{"compound": "K2MgZnAu2Se4", "space_group": "#21", "method": "DFT (r2SCAN)", "remark": "doubtful: the cell and its end members may not have kept one structure", "formation energy referenced to the P2/c phases of KMgAuSe2 and KZnAuSe2 [meV atom⁻¹]": 3.913}